Simulation summary

Calculations on a Li dopant on a Cd site (Li_Cd) in K2CdO2 (space group Pbcn, No. 60) with r²SCAN with HSE06 band edges yield a zero phonon line (electron capture at charge 0) of 1.12 eV, a relaxation energy (electron capture at charge 0) of 0.87 eV, a mean phonon energy (electron capture at charge 0) of 45 meV, a lower bound on the Huang Rhys factor (electron capture at charge 0) of 19.4 and a classical barrier to nonradiative capture (electron capture at charge 0) of 0.02 eV. Calculations on a Ba antisite on the Hf site (Ba_Hf) in Ba3Hf2O7 (space group I4/mmm, No. 139) with r²SCAN with HSE06 band edges yield a zero phonon line (electron capture at charge 0) of 3.38 eV and a classical barrier to nonradiative capture (electron capture at charge 0) of 0.00 eV. With r²SCAN with HSE06 band edges, we obtain for a N dopant on an O site (N_O) in Ba2HfTiO6 (space group P4mm, No. 99) (on the 1b lattice site at 0.5, 0.5, 0.96) (remark: further charges may be stable) a zero phonon line (electron capture at charge 0) of 2.45 eV, a relaxation energy (electron capture at charge 0) of 1.15 eV, a mean phonon energy (electron capture at charge 0) of 62 meV, a lower bound on the Huang Rhys factor (electron capture at charge 0) of 18.6, a classical barrier to nonradiative capture (electron capture at charge 0) of 0.36 eV and an emission peak if radiative (electron capture at charge 0) of 1.30 eV. Calculations on an As vacancy (V_As) in MgZn2(AsO4)2 (space group P2_1/c, No. 14) with r²SCAN with HSE06 band edges yield a zero phonon line (hole capture at charge -1) of 2.60 eV, a relaxation energy (hole capture at charge -1) of 1.09 eV, a mean phonon energy (hole capture at charge -1) of 49 meV, a lower bound on the Huang Rhys factor (hole capture at charge -1) of 22.3, a classical barrier to nonradiative capture (hole capture at charge -1) of 0.52 eV and an emission peak if radiative (hole capture at charge -1) of 1.50 eV.